At the DFT (r2SCAN) level, Ag$_5$Ge$_2$O$_6$ in P-31m, No. 162 (remark: metallic, and in good metals electrons carry most of the heat) shows a bulk modulus divided by modulus of rigidity of 3.21, a longitudinal sound velocity v$_L$ of 5.26 km/s, a S-wave velocity V$_S$ of 2.47 km/s, a Debye sound velocity v$_D$ of 2.78 km/s, a T$_D$ of 357 K and an amorphous limit of the lattice thermal conductivity of 1.1 W m-1 K-1. At the r2SCAN+rVV10 level, InAsSe$_3$ in C2/m, No. 12 shows an E$_{form}$ of -0.40 eV/atom. At the DFT (r2SCAN) level, Ti$_5$Co$_4$Zn in P4/mmm, No. 123 shows an E$_{form}$ of -0.36 eV/atom. At the DFT (r2SCAN) level, ScGa$_3$N$_4$ in Cm, No. 8 shows a mean atoms-in-molecules (AIM) charge on Sc of 1.88 e, a mean atoms-in-molecules (AIM) charge on Ga of 1.63 e and a mean atoms-in-molecules (AIM) charge on N of -1.69 e. According to DFT (r2SCAN), BaSrZnGe in F-43m (remark: metallic, and in good metals electrons carry most of the heat) has a bulk modulus divided by modulus of rigidity of 1.37, a longitudinal sound velocity v$_L$ of 3.61 km/s, a S-wave velocity V$_S$ of 2.19 km/s, a Debye sound velocity v$_D$ of 2.42 km/s, a T$_D$ of 230 K and an amorphous limit of the lattice thermal conductivity of 0.45 W m-1 K-1. According to DFT (r2SCAN), Nd2Mn3Cu9P7 in P-6 has a mean atoms-in-molecules (AIM) charge on Nd of 1.62 e, a mean atoms-in-molecules (AIM) charge on Mn of 0.99 e, a mean atoms-in-molecules (AIM) charge on Cu of 0.18 e and a mean atoms-in-molecules (AIM) charge on P of -1.12 e. At the r2SCAN+rVV10 with HSE06 band edges level, a TiAl(001)/RuAs$_2$(101) Schottky contact (remark: this method failed a lab check: a barrier's change between two metals on one substrate) shows an n-type SBH of 0.172 eV and a p-type SBH of 0.826 eV. At the r2SCAN + SOC level, electron carriers in Cu$_2$HgSiSe$_3$S in Cm, No. 8 (remark: The undoped crystal's own electrons and holes change the coefficient by 10 μV/K or more up to 10¹⁸ per cm³ at 600 K and up to 10¹⁹ at 900 K, and the second set's often at heavier doping and lower temperature too. Those values hang on the gap, and on giving electrons and holes the same relaxation time. r2SCAN usually makes a gap too narrow. HSE06 gives these bands a gap of 1.05 eV) shows a 300 K Seebeck coefficient when doped to 1e+18 carriers per cubic centimeter of -212 μV/K, a 300 K Seebeck coefficient when doped to 1e+19 carriers per cubic centimeter of -77 μV/K and a 300 K Seebeck coefficient when doped to 1e+20 carriers per cubic centimeter of -53 μV/K.